First-principles data

BaBi2Pd (Cmmm, #65) / r²SCAN+rVV10 / permittivity at 633 nm (ε1): -0.73 / permittivity at 633 nm (ε2): 16
AlCN2Ti4 (P63/mmc, #194) / r2SCAN / permittivity at 633 nm (ε1): 3.0 / permittivity at 633 nm (ε2): 21
Ca4BiAsN (Cmcm) / r²SCAN+rVV10 / permittivity at 633 nm (ε1): 3.3 / permittivity at 633 nm (ε2): 0.28
Sc3ZnAl2 (P4/mmm) / r2SCAN / permittivity at 633 nm (ε1): 0.50 / permittivity at 633 nm (ε2): 27
B4Ir4RhY2 (Fmmm, #69) / r2SCAN / permittivity at 633 nm (ε1): 6.4 / permittivity at 633 nm (ε2): 20
Ag3Ca2MgSn4 (P-4m2, #115) / r2SCAN / permittivity at 633 nm (ε1): 0.60 / permittivity at 633 nm (ε2): 16
RhSc4Zn3 (P4/mmm, #123) / r2SCAN / permittivity at 633 nm (ε1): -1.5 / permittivity at 633 nm (ε2): 14
Bi2GaIn5 (Pbam, #55) / r²SCAN+rVV10 / permittivity at 633 nm (ε1): -38 / permittivity at 633 nm (ε2): 29
Cu2MgZn2 (R-3m, #166) / r2SCAN / permittivity at 633 nm (ε1): -1.1 / permittivity at 633 nm (ε2): 16
Hf4In5Mg (P4/mmm, #123) / r2SCAN / permittivity at 633 nm (ε1): 4.4 / permittivity at 633 nm (ε2): 21
Al3Ca2Pt2Sn (Cm, #8) / r2SCAN / permittivity at 633 nm (ε1): 1.4 / permittivity at 633 nm (ε2): 14
La3Ni2Sn7 (Cmmm) / r2SCAN / permittivity at 633 nm (ε1): 0.30 / permittivity at 633 nm (ε2): 20
CaPd2Bi2 (P21/m) / r2SCAN / permittivity at 633 nm (ε1): -2.3 / permittivity at 633 nm (ε2): 11
As2GaSe3Y6 (C2/m, #12) / r2SCAN / permittivity at 633 nm (ε1): 3.0 / permittivity at 633 nm (ε2): 6.4
In2IrLa3 (Cmmm, #65) / r2SCAN / permittivity at 633 nm (ε1): -2.3 / permittivity at 633 nm (ε2): 22
SrPd4Sn4 (I4/m) / r2SCAN / permittivity at 633 nm (ε1): -2.7 / permittivity at 633 nm (ε2): 35